Simulation summary

CdSnF6 [R-3], In on Cd's site, in the growth that favours it most by r2SCAN with HSE06 band edges (remark: further charges may be stable) → formation energy for EF in the middle of the band gap -1.56 eV
Mg2TeSe [Cm, no. 8], N dopant on a Te site, Wyck. 2a, frac. coords. 0.67 0 0.53, most defect-favoring growth limit by r2SCAN+rVV10 with HSE06 band edges (remark: further charges may be stable) → formation energy for EF in the middle of the band gap 1.51 eV
Y2MgSe4 [Fd-3m, no. 227], Al dopant on a Mg site, optimal growth conditions for forming the defect by r2SCAN+rVV10 with HSE06 band edges → formation energy for EF in the middle of the band gap -0.32 eV
Sr3BN3 [P4/mmm, no. 123], interstitial H, optimal growth conditions for forming the defect by r2SCAN with HSE06 band edges → formation energy for EF in the middle of the band gap 0.05 eV